Simulation summary

Formula  Space group  System  Method  Remark  Seebeck coefficient at 600 K and a carrier concentration of 1e+18 cm⁻³ [uV/K]  Seebeck coefficient at 600 K and a carrier concentration of 1e+19 cm⁻³ [uV/K]  Seebeck coefficient at 600 K and a carrier concentration of 1e+20 cm⁻³ [uV/K]  Seebeck coefficient at 600 K and a carrier concentration of 1e+21 cm⁻³ [uV/K]
IrAl3  No. 194  electron carriers  r2SCAN+SOC  The undoped crystal's own electrons and holes change the coefficient by 10 μV/K or more up to 10²¹ per cm³ at 300 K, up to 10²¹ at 600 K and up to 10²¹ at 900 K, and the second set's often at heavier doping and lower temperature too. Those values hang on the overlap, and on giving electrons and holes the same relaxation time. HSE06 gives these bands no gap  -7  -7  -7  -6
BaGaSnH  No. 156  electron carriers  HSE06+SOC  -  -555  -364  -194  -68